Calculations on Sc3HfNb2P6 in C2/m with DFT (r2SCAN) yield a heat of formation of -1.4 eV/atom. Calculations on SrCaMnTiO6 in Pma2 with r²SCAN+U yield a largest sphere-integrated spin magnetisation of 2.53 μB and an E(best non-AM order) − E(best AM order) of -0.2 meV per magnetic atom. With r²SCAN+rVV10, we obtain for Cs$_2$PuI$_4$Cl$_2$ in #12 a density-of-states mass of conduction electrons of 20 m₀, a N$_c$ at 300 K of 2.2e+21 cm⁻³, an energy of the next same-spin conduction band above the lowest conduction band of 0.21 eV, an effective mass of holes of 1.8 m₀, a m*$_{DOS}$,h of 5.1 m₀ and an effective valence band density of states (300 K) of 2.9e+20 cm⁻³. With DFT (r2SCAN), we obtain for Zr$_2$MnFe in #123 a small-sphere absorption in water over the 400–700 nm range of 15 μm²/μm³ and a small-sphere absorption in water over the 700–1350 nm range of 7.1 μm²/μm³. With DFT (r2SCAN), we obtain for half-Heusler TaCoSn in #216 an effective mass of electrons of 1.21 m₀. With DFT (r2SCAN), we obtain for Th3Co3Sb4 in I-43d an Im ε$_{inter}$ at ħω = 0.5 eV of 29, an Im ε$_{inter}$ at ħω = 0.75 eV of 21, an Im ε$_{inter}$ at ħω = 1 eV of 13, an Im ε$_{inter}$ at ħω = 1.25 eV of 12, an Im ε$_{inter}$ at ħω = 1.5 eV of 16 and an Im ε$_{inter}$ at ħω = 2 eV of 16. With DFT (r2SCAN), we obtain for Co$_2$GeP in #14 a DOS at E$_F$ of 0.17 per eV per atom. Calculations on Sc$_2$Ti$_4$N$_3$S$_3$ in #15 with DFT (r2SCAN) yield a heat of formation of -1.9 eV/atom. With hybrid DFT (HSE06), we obtain for Cs3NaTh2S6 in C2/m a computed E$_g$ (direct) of 3.73 eV, a computed fundamental gap including spin–orbit effects of 3.65 eV and a computed direct band gap with SOC of 3.70 eV. Calculations on O vacancy (V$_\text{O}$) diffusion in Bi$_2$CuO$_4$ in #130 (ion charge: -2, path: the easiest that leads in all three directions) with r²SCAN on a learned potential's paths yield a 3D migration barrier of 0.68 eV. Calculations on Hf3TiS4Se4 in P-3m1 (+1.5% biaxial strain in the (0001) plane, other dimensions held) with HSE06+D3(BJ) yield a computed bandgap of 0.7 eV. Calculations on B2 WMo in Pm-3m with DFT (r2SCAN) yield a ħω_max of 34 meV. Calculations on electrons in the conduction band of Li$_2$In$_2$SiS$_6$ in #9 with HSE06 + spin-orbit coupling yield a thermopower at 900 K for a doping level of 1e+18 cm⁻³ of -524 μV K⁻¹, a thermopower at 900 K for a doping level of 1e+19 cm⁻³ of -328 μV K⁻¹ and a thermopower at 900 K for a doping level of 1e+20 cm⁻³ of -149 μV K⁻¹. With DFT (r2SCAN), we obtain for Cd$_2$Hg$_2$ZnS$_5$ in #119 ((001)-plane biaxial strain: -0.5%) a lowest Γ-point phonon frequency excluding acoustic modes (imaginary reported as negative) of 23.75 1/cm. With DFT (r2SCAN), we obtain for ZrTiInAl in #99 a shortest Ti–Al bond length of 2.81 angstrom, a shortest Zr–Al bond length of 2.96 angstrom and a d$_{NN}$(In–In) of 2.99 angstrom. With DFT (r2SCAN), we obtain for W2CuYO8 in #2 a high-frequency relative permittivity of 5.06, an ε$_{ion}$ of 12.1, a refractive index n of 2.25, a birefringence of 0.349, a sub-bandgap reflectance of 0.148 and an electronic polarizability volume of 21.2 Å³ per formula unit.